Computed values

| Compound | Space group | Theory | Result |
|---|---|---|---|
| HfPtSi | F-43m | rev-vdW-DF2 | volume of the conventional unit cell (12 atoms) 224.1 Å³ |
| lanthanum copper oxytelluride (LaCuOTe) | P4/nmm | DFT-PBE | volume of the conventional unit cell (8 atoms) 165.5 Å³ |
| PtInSn | Pmmn | MACE-MPA-0 (machine-learned potential) | volume of the conventional unit cell (12 atoms) 274.2 Å³ |
| RbAtBr4 | C2/c | r2SCAN+rVV10 | volume of the conventional unit cell (Z = 4) 871.4 Å³ |
| hafnium monosulfide (HfS) | P63/mmc | OFR2 | volume of the conventional unit cell (Z = 2) 66.50 Å³ |
| hcp ruthenium metal | - | DFT (LDA) | volume of the conventional unit cell (2 atoms) 26.17 Å³ |
| Ta3Nb3Si4 | Amm2 | DFT-PBE | volume of the conventional unit cell 319.2 Å³; number of formula units Z 2 |
| Heusler ZrNi2Al | - | DFT-r2SCAN | volume of the conventional unit cell (16 atoms) 225.2 Å³; volume per atom 14.07 Å³ |